C14H11LiO4 (P-1, #2), Cl_O, site 2i at 0.34 0.28 0.1; r²SCAN+rVV10 with HSE06 band edges; unpaired electrons (charge +1): 0.00; unpaired electrons (charge 0): 1; unpaired electrons (charge -1): 0.00
BaAgInSe3 (P2_1/m, #11); HSE06 + spin-orbit coupling; undoped carriers of each sign (900 K): 1.3e+16 per cm³
Pd2HfTaSe6 (P2/m, #10); r²SCAN+rVV10; formation energy: -0.84 eV per atom
MgNiO2 (R-3m); r²SCAN+U; field gradient Vzz (Mg): 0.172 ×10²¹ V/m²; field gradient's asymmetry (Mg): 0.00; quadrupole coupling size (Mg): 0.826 MHz; highest NQR line (Mg): 0.248 MHz; field gradient Vzz (Ni): 0.103 ×10²¹ V/m²; field gradient's asymmetry (Ni): 0.00
Be2SeS (I-42d, #122), Be_i; r²SCAN with HSE06 band edges (remark: further charges may be stable); zero phonon line (hole capture at charge 0): 2.82 eV; mean phonon energy (hole capture at charge 0): 53 meV
SrAlZn2Si2 (P-3m1, #164); r2SCAN; volume: 19.2 Å³ per atom
Co2UN2 (I4_1/amd, #141); r2SCAN (remark: the magnetic order is undecided); net magnetic moment: 0.41 μB per atom
BaMnAsF (P4/nmm, #129); r2SCAN; hole mass (in the ab plane): 0.48 m_e
KBi2CuS4 (Cmc2_1, #36), Tb_Bi, site 4a at 0 0.35 0.21, in the growth that favours it most; r²SCAN with HSE06 band edges; formation energy with Fermi level at valence band top (charge +2): 0.90 eV; formation energy with Fermi level at valence band top (charge +1): 0.12 eV; formation energy with Fermi level at valence band top (charge 0): 0.22 eV
ZnV2O4 (P1, #1); r²SCAN+U; elastic constant (C44): 61.9 GPa; elastic constant (C55): 61.3 GPa; elastic constant (C66): 70.8 GPa; elastic constant (C14): 15.9 GPa; elastic constant (C15): 1.4 GPa; elastic constant (C16): 2.2 GPa
Zr3Co2Ge4 (C2/m, #12); r2SCAN; resistivity times mean free path along worst axis: 60.7 ×10⁻¹⁶ Ω m²
Pm-3m NiAl(110) on P4/mbm V3B2(100), fit 2; r²SCAN+rVV10; work of separation: 3.97 J/m²; shortest distance across: 2.02 Å; contact potential: 0.687 eV
Au2BiSb3 (R-3), 121Sb Mössbauer spectrum; r²SCAN+rVV10; isomer shift against InSb (Sb): -2.12 mm/s; quadrupole coupling (Sb): 0.90 mm/s; field gradient Vzz (Sb): -2.05 ×10²¹ V/m²; field gradient's asymmetry (Sb): 0.72
CaReBr6 (R-3, #148); r²SCAN+rVV10 shifted to the HSE06 gap; calculated onset above band gap: 0.12 eV; onset of direct absorption at 10 per μm: 2.85 eV; direct absorption at 589 nm: 0.00 per μm; efficiency of an ideal solar cell 0.5 μm thick by direct absorption: 9.9 %
RbAg2TeCl8 (P-1, #2); r²SCAN+rVV10; formation energy: -0.94 eV per atom
Mn3SnC (Pm-3m); r2SCAN; colour CIELAB (L*): 75; colour CIELAB (a*): 1; colour CIELAB (b*): 1; colour CIELAB (C*): 2